DFT results

Task: estimate the PBE result for Ba2TiSnO6 (space group Fm-3m).
Answer: unit cell volume (Z = 4) 551.7 Å³

Task: estimate the PBEsol result for In4AlGaAs2Sb4 (space group Cm).
Answer: unit cell volume 728.8 Å³ and number of atoms in the cell 24

Task: estimate the r²SCAN+U result for Zn2FeO3 (space group Cmc21).
Answer: unit cell volume (Z = 4) 289.4 Å³ and volume per atom 12.06 Å³

Q: What does r2SCAN give for Ti5NiPd4 (space group P4/mmm)?
A: The unit cell volume (Z = 1) is 150.2 Å³ and the volume per atom is 15.02 Å³.

Q: What does PBE+D3(BJ) give for ZrCl4 (space group C2/c) (remark: doubtful)?
A: The unit cell volume is 552.0 Å³, the number of atoms in the cell is 20 and the volume per atom is 27.60 Å³.

Task: estimate the rMS-RPBEl result for YFeNi4 (space group F-43m).
Answer: unit cell volume 322.5 Å³ and number of formula units Z 4

Q: What does HSE06 give for Pd5Cu (space group P4/mmm)?
A: The unit cell volume is 87.00 Å³ and the number of formula units Z is 1.

Task: estimate the r2SCAN result for Ba17Ca12 (space group I-43m).
Answer: unit cell volume 3363 Å³, number of atoms in the cell 58 and volume per atom 57.99 Å³

Q: What does PBEsol give for TiPtCu (space group P4/nmm)?
A: The unit cell volume is 85.66 Å³ and the number of formula units Z is 2.

Q: What does rev-vdW-DF2 give for herzenbergite (SnS)?
A: The unit cell volume is 197.2 Å³ and the number of formula units Z is 4.

Task: estimate the r²SCAN+rVV10 result for Ho3YIn4Te8 (space group R-3m).
Answer: unit cell volume (hexagonal axes) 1581 Å³, number of atoms in the cell 48 and volume per atom 32.93 Å³

Q: What does rVV10 give for C26H20N2O4S4 (space group C2/c)?
A: The unit cell volume is 2397 Å³ and the number of atoms in the cell is 224.